Simulation summary

InGa3Al3As7 (R3m)
functional: r2SCAN meta-GGA
unit-cell volume (hexagonal axes, 42 atoms): 991.3 Å³
volume per atom: 23.60 Å³